PBE run on hexagonal PdFe3Ta2 (P63/mmc) finished: unit cell volume = 166.7 Å³, number of formula units Z = 2, volume per atom = 13.89 Å³
PET-OMAD-S (machine-learned potential) run on monoclinic AlGaN2 (Cm) finished: unit cell volume = 174.8 Å³, number of atoms in the cell = 16
PET-MAD-S 1.6 (machine-learned potential) run on hexagonal MgAgY (P63/mmc) finished: cell volume (6 atoms) = 139.0 Å³, volume per atom = 23.17 Å³
r2SCAN run on monoclinic Ag2Na2F9 (Cm) finished: cell volume V = 332.3 Å³, number of formula units Z = 2